Q: What does r2SCAN with spin–orbit coupling give for Rb$_2$Hg$_2$PdBr$_8$ (space group C2/m, monoclinic) (remark: The undoped crystal's own electrons and holes change the coefficient by 10 μV/K or more up to 10¹⁸ per cm³ at 900 K, and the second set's often at heavier doping and lower temperature too. Those values hang on the gap, and on giving electrons and holes the same relaxation time. r2SCAN usually makes a gap too narrow; The holes are so heavy that they may hop rather than move in bands, which the calculation assumes)?
A: The electrical conductivity per relaxation time σ/τ of the undoped material in its most conductive direction at 900 K is 0.0022 ×10¹⁸ per Ω m s, the second-largest principal value of intrinsic σ/τ at 900 K is 0.00021 ×10¹⁸ per Ω m s and the σ/τ (no doping, third principal direction, T = 900 K) is 7.5e-05 ×10¹⁸ per Ω m s.

Task: estimate the r2SCAN+U result for PbMgNiO4 (space group Imma).
Answer: spacing between the uppermost valence band and the next one of like spin 0.35 eV

Task: estimate the DFT-r2SCAN result for a dilute Pt solute in tetragonal Fe2B (space group I4/mcm) (remark: it replaces Fe; with a chemical potential of -0.19 eV for the replaced atom).
Answer: heat of solution ΔH$_{sol}$ from the pure element 0.21 eV

Q: What does DFT-r2SCAN give for Sr$_3$WS$_6$ (space group C2/m, monoclinic)?
A: The mean radius of the first coordination shell around the sulfur site is 2.388 Å.

Q: What does DFT-r2SCAN give for KSc(SeO3)2 (space group P63mc)?
A: The energy above the convex hull is 0.0 meV/atom, the E$_{coh}$ is 4.59 eV per atom and the density is 3.53 g/cm3.

Task: estimate the r2SCAN with spin–orbit coupling result for positive charge carriers (holes) in ordered Sr$_{0.25}$Ca$_{0.75}$O (space group Pm-3m, cubic).
Answer: thermoelectric power (TEP) at 600 K with doping of 1e+18 per cubic centimetre 794 uV/K, thermoelectric power (TEP) at 600 K with doping of 1e+19 per cubic centimetre 596 uV/K, thermoelectric power (TEP) at 600 K with doping of 1e+20 per cubic centimetre 400 uV/K and thermoelectric power (TEP) at 600 K with doping of 1e+21 per cubic centimetre 217 uV/K

Q: What does DFT-r2SCAN give for LaRh$_4$Ge$_6$ (space group I-42m, tetragonal)?
A: The V/N is 17.9 Å³ per atom.

Q: What does DFT-HSE06 give for Cr hopping between interstitial positions in zinc monoselenide (space group F-43m, cubic) (zinc-blende, 2+ charge state, unpaired electrons: 4)?
A: The migration barrier for 3D diffusion is 0.76 eV.

Q: What does DFT-r2SCAN give for Na2RuO3 (space group C2/m)?
A: The energy above the convex hull is 0.0 meV/atom, the E$_{coh}$ is 4.36 eV per atom and the density is 4.86 g/cm3.

Q: What does PBEsol+DMFT at 600 K with no U on the anions give for double perovskite bismuth nickel manganese oxide (space group P2$_1$/c, monoclinic) (double counting: following, bands: pbesol, kelvin: 600, wavelength: 633)?
A: The energy gap of the paramagnetic state in the DFT+DMFT calculation of optical properties is 1.7 eV, the DMFT reflectance at 633 nm is 29 %, the DMFT absorption coefficient at 633 nm is 2.6 per μm, the DMFT absorption onset (α = 5 μm⁻¹) in the insulating state is 2.1 eV and the fraction of incident solar energy absorbed by the 200 nm insulating layer in DMFT is 36 %.

Q: What does r2SCAN with spin–orbit coupling give for SrGa$_2$P$_2$ (space group R-3m, rhombohedral) (remark: The undoped crystal's own electrons and holes change the coefficient by 10 μV/K or more up to 10¹⁸ per cm³ at 600 K and up to 10¹⁹ at 900 K, and the second set's often at heavier doping and lower temperature too. Those values hang on the gap, and on giving electrons and holes the same relaxation time. r2SCAN usually makes a gap too narrow. HSE06 gives these bands a gap of 0.56 eV)?
A: The σ$_{aa}$/τ at zero doping and T = 300 K is 0.0058 ×10¹⁸ per Ω m s, the σ$_{aa}$/τ at zero doping and T = 600 K is 0.27 ×10¹⁸ per Ω m s, the σ$_{aa}$/τ at zero doping and T = 900 K is 1.2 ×10¹⁸ per Ω m s, the σ$_{cc}$/τ at zero doping and T = 300 K is 0.011 ×10¹⁸ per Ω m s, the σ$_{cc}$/τ at zero doping and T = 600 K is 0.49 ×10¹⁸ per Ω m s and the σ$_{cc}$/τ at zero doping and T = 900 K is 2.0 ×10¹⁸ per Ω m s.

Q: What does r2SCAN+rVV10 give for a film of CuPd(110) on ZrN(110) (rock salt type)?
A: The reversible work per unit area to separate the interface into two free surfaces is 3.34 J/m^2, the work of adhesion (capped at twice the metal surface energy) is 3.34 J/m^2, the contact angle is 45 ° and the equilibrium interfacial distance d$_0$ is 2.00 Å.

Task: estimate the r2SCAN with spin–orbit coupling result for Cu$_2$HgSnSe$_3$S (space group Cm, monoclinic) (remark: The undoped crystal's own electrons and holes change the coefficient by 10 μV/K or more up to 10¹⁹ per cm³ at 300 K, up to 10²⁰ at 600 K and up to 10²⁰ at 900 K, and the second set's often at heavier doping and lower temperature too. Those values, of which some even have their sign reversed, hang on the gap, and on giving electrons and holes the same relaxation time. r2SCAN can close a real gap. HSE06 gives these bands a gap of 0.40 eV).
Answer: electrical conductivity per relaxation time σ/τ of the undoped material at room temperature 0.76 ×10¹⁸ per Ω m s, electrical conductivity per relaxation time σ/τ of the undoped material at 600 K 2.2 ×10¹⁸ per Ω m s and electrical conductivity per relaxation time σ/τ of the undoped material at 900 K 4.7 ×10¹⁸ per Ω m s

Q: What does DFT-r2SCAN give for Pd$_4$GeSb (space group Pnma, orthorhombic)?
A: The V/N is 16.3 Å³ per atom.

Q: What does DFT-r2SCAN give for Ca$_2$Pt$_3$O$_8$ (space group R-3m, rhombohedral)?
A: The average QTAIM atomic volume of Ca is 12.6 Å³, the average QTAIM atomic volume of Pt is 13.5 Å³ and the average QTAIM atomic volume of O is 13.3 Å³.

Task: estimate the r2SCAN+rVV10 result for KSrScCl$_6$ (space group P-31c, trigonal).
Answer: E$_f$ -2.59 eV per atom